Q: What does DFT-r2SCAN give for Ti₂Ni₂Sn (P4₂/mnm, tetragonal)?
A: The percent expansion of the a axis for 1% volume expansion is 0.32 and the Δc/c (%) per 1% ΔV/V is 0.36.